DFT results

tetragonal MgHgZn2Se4 [I-42m], point defect V_Mg; DD-RSH-CAM (remark: further charges may be stable); transition level ε(0/+2) measured from the VBM: 0.70 eV; transition level ε(0/+2) measured down from the CBM: 1.83 eV; transition level ε(−2/0) measured from the VBM: 1.25 eV; transition level ε(−2/0) measured down from the CBM: 1.28 eV
tetragonal Pt9InAl2 [P4/mmm]; r2SCAN meta-GGA; mean Bader effective charge QB of Pt: -0.61 e; mean Bader effective charge QB of In: 1.12 e; mean Bader effective charge QB of Al: 2.18 e
trigonal Ba3Al2ThO8 [P-3m1]; r2SCAN shifted to the HSE06 gap; long-wavelength refractive index: 1.85; clamped-ion dielectric permittivity ε(∞): 3.43; real refractive index (589 nm): 1.88; long-wavelength birefringence: 0.059; double refraction for 589 nm light: 0.062; Abbe no.: 41
CaPt4Ga2 [P42/mnm]; r2SCAN meta-GGA; plasma frequency: 5.10 eV; Fermi-surface rms average of vF: 6.98 ×10⁵ m/s; ρ0λ product: 13.7 ×10⁻¹⁶ Ω m²; minimum plasma frequency: 3.86 eV; maximum plasma frequency: 6.94 eV; product of resistivity and electron mean free path along the most favourable axis: 7.55 ×10⁻¹⁶ Ω m²
monoclinic Sn2Se5 [C2/m]; r2SCAN meta-GGA; mean atomic volume: 30.3 A^3/atom
orthorhombic NiSeO4 [Cmcm]; r2SCAN+U; maximum atomic magnetic moment μ_max: 1.72 Bohr magnetons; μ_0M_s: 0.00 T; lowest energy among non-FM spin configurations, referenced to FM: -12 meV per magnetic atom
trigonal H2Sb2ZrO6 [P-3m1]; rVV10 (remark: doubtful: it relaxed to a cell whose proportions differ from the given one's by over 8%); mean atomic volume: 15.4 A^3/atom
tetragonal LiBO2 [I-42d], point defect V_B, growth conditions most conducive to defect formation; r2SCAN with HSE06 band edges; formation energy with the Fermi level at midgap: 0.53 eV
rhombohedral Zr2Nb4Mn7 [R-3m], double counting: fixed, bands: pbesol, kelvin: 600; PBEsol+DMFT at 600 K with a fixed double counting, paramagnetic; DMFT spectral gap in the paramagnetic state: 0.0 eV; DMFT quasiparticle mass enhancement m*/mb: 2.82; DMFT Sommerfeld coefficient per mole of formula units: 167.2 mJ/(mol K²); largest dynamically screened local magnetic moment along a single axis in the paramagnetic phase (DMFT): 1.64 Bohr magnetons; largest instantaneous local magnetic moment along one axis from DMFT: 2.63 Bohr magnetons
monoclinic CeTaO4 [P21/c]; r2SCAN+U; effective hole mass along a direction tilted 2° from the c axis: 38 m_e
orthorhombic TaIrPd [Cmcm]; r2SCAN meta-GGA; mean Bader effective charge QB of Ta: 1.58 e; mean Bader effective charge QB of Ir: -1.14 e; mean Bader effective charge QB of Pd: -0.44 e
Fm-3m Pt(100) on P4/nmm LiOH(001); r2SCAN+rVV10 with HSE06 band edges (remark: this method failed a lab check: a barrier's change between two metals on one substrate); ΦBn: 3.31 eV; ΦBp: 2.88 eV
monoclinic Gd2Mo3O12; r2SCAN meta-GGA; formation energy per atom: -2.70 eV atom⁻¹
monoclinic LiAlSi2O6 [C2/c], point defect V_Al; r2SCAN with HSE06 band edges; ZPL energy for electron capture by the -2 charge state: 3.92 eV; dFC (electron capture, initial charge state -2): 1.97 eV; average phonon energy ⟨ħω⟩ for electron trapping at a defect of charge -2: 71 meV; configuration-coordinate crossing-point barrier for electron capture by the -2 charge state: 0.48 eV; emission peak energy for radiative electron capture in charge state -2: 1.95 eV; 300 K emission peak width (FWHM) for capture of a CBM electron by the -2 charge state: 0.94 eV
orthorhombic Sr2CeHgS5 [Cmc21]; r2SCAN+rVV10; mean atomic volume: 24.6 A^3/atom
Y3ScO6 [R-3], Zr on Sc's site, site 3b at 0 0 0.5; HSE06 hybrid DFT; ZPL position for hole capture by a center of charge 0: 5.33 eV; reorganisation energy λ for hole capture by a centre of charge 0: 1.39 eV; average vibrational quantum for hole capture by a center of charge 0: 54 meV; lower limit of the Huang-Rhys parameter for hole capture at q = 0: 25.8; classical activation energy for non-radiative capture of a hole by the defect with charge 0: 2.77 eV; PL peak position for radiative hole capture by the 0 charge state: 3.93 eV
BaLaNiNbO6 [P1]; r2SCAN+U and HSE06 (remark: signs depend on the cell's orientation); piezoelectric charge constant (d31): -0.5 pC/N; piezoelectric charge constant (d32): -1.1 pC/N; piezoelectric charge constant (d33): 1.6 pC/N; piezoelectric charge constant (d34): 2.0 pC/N; piezoelectric charge constant (d35): -2.5 pC/N; piezoelectric charge constant (d36): 1.7 pC/N
In7RhGeO8 [F-43m]; r2SCAN meta-GGA; mean Bader effective charge QB of In: 1.31 e; mean Bader effective charge QB of Rh: -1.12 e; mean Bader effective charge QB of Ge: 2.42 e; mean Bader effective charge QB of O: -1.31 e
cubic InNbF6 [Fm-3m]; r2SCAN meta-GGA; main component Vzz of the EFG tensor at In: 0.00 ×10²¹ V/m²; main component Vzz of the EFG tensor at Nb: 0.00 ×10²¹ V/m²; main component Vzz of the EFG tensor at F: 4.39 ×10²¹ V/m²; electric field gradient asymmetry η at the fluorine nucleus: 0.00
InSb-I, point defect In_i; r2SCAN+rVV10 with HSE06 band edges; transition level ε(0/+1) measured from the VBM: 0.36 eV; transition level ε(0/+1) measured down from the CBM: 0.00 eV
orthorhombic NiPt3Ga [Cmcm]; r2SCAN meta-GGA; modulus of elasticity in shear: 74 GPa; modulus of elasticity: 200 GPa
tetragonal Au5ZnSb [P4/mmm]; r2SCAN meta-GGA; density of states at the Fermi level with spin-orbit coupling: 0.37 per eV per atom
monoclinic FeCo8Ir2 [C2/m]; r2SCAN meta-GGA; mean atomic volume: 11.7 A^3/atom
rhombohedral ordered Ba0.8Ca0.2Te [R-3m]; mBJ; calculated band gap: 2.20 eV
tetragonal FeRh4ZnAl2 [P4/mmm]; r2SCAN meta-GGA; magnetic moment on the iron atom: 3.43 Bohr magnetons; magnetic moment on the rhodium atom: 0.34 Bohr magnetons
antiperovskite Ca3SnO [Pm-3m]; r2SCANh; net magnetic moment μ: 0.00 μ_B/atom
tetragonal Cd5OTe4 [I-4m2]; r2SCAN meta-GGA; calculated lowest direct bandgap: 0.892 eV
triclinic Na6Cu9(PO4)8 [P-1]; r2SCAN+U; formation energy per atom: -2.00 eV atom⁻¹
monoclinic K2Ag2CuPdS4 [Cm], using the K2Na2CuPdS4 cell parameters; DFT (PBEsol); calculated band gap: 0.00 eV
orthorhombic InGaAl3Sb5 [Imm2]; r2SCAN meta-GGA; hole conductivity effective mass (directional harmonic mean): 0.161 m_e; Hill-averaged shear modulus GH: 30.34 GPa; VRH-averaged elastic modulus E: 76.38 GPa; VRH Poisson's ratio: 0.259; theoretical Vickers hardness (Hv, empirical model): 4.581 GPa
tetragonal Hf2Ni2AlSb [I-42d]; r2SCAN meta-GGA; frequency of the highest polar LO mode: 318 1/cm
tetragonal SiSe2 [I-42d], at T = 300 K; r2SCAN+rVV10; 50% thermal conductivity accumulation frequency at 100 nm grain size: 62 1/cm; 90% thermal conductivity accumulation frequency at 100 nm grain size: 158 1/cm